DFT-PBE gives HgCdSr2 (#225) a volume of the conventional unit cell of 528.6 Å³ and a number of formula units Z of 4. DFT (r2SCAN) predicts that Ba3Lu4O9 (R32) has a unit-cell volume (hexagonal axes) of 775.9 Å³, a number of atoms in the cell of 48 and a volume per atom of 16.16 Å³. DFT-PBE predicts that Mg8S6SeTe (#8) has a conventional cell volume of 809.7 Å³, a number of formula units Z of 2 and a volume per atom of 25.30 Å³. DFT-PBE gives copper thiogallate (CuGaS2) (#156) a cell volume V of 77.65 Å³ and a number of formula units Z of 1. DFT (r2SCAN) predicts that Ti3Co3RuAl (C2221) has a unit-cell volume of 422.8 Å³ and a number of atoms in the cell of 32. DFT (r2SCAN) gives spinel magnesium indate a unit cell volume (Z = 8) of 715.6 Å³ and a volume per atom of 12.78 Å³. r2SCAN+rVV10 predicts that Mg4OF6 (P63mc) has a cell volume of 220.4 Å³ and a number of formula units Z of 2. DFT (r2SCAN) predicts that BaAuF (P4/nmm) has a unit cell volume (6 atoms) of 146.9 Å³ and a volume per atom of 24.48 Å³. r2SCANh gives epsilon-SnCu3 (#63) a unit cell volume (Z = 20) of 1119 Å³ and a volume per atom of 13.99 Å³. rVV10 predicts that SnTiNb2S4Se4 (#12) has a unit cell volume of 532.7 Å³, a number of formula units Z of 2 and a volume per atom of 22.20 Å³. RPBE gives antiperovskite Na3OI a unit cell volume of 113.4 Å³, a number of formula units Z of 1 and a volume per atom of 22.68 Å³. DFT (r2SCAN) predicts that HfCo3 (Pm-3m) has a unit cell volume of 50.84 Å³, a number of formula units Z of 1 and a volume per atom of 12.71 Å³.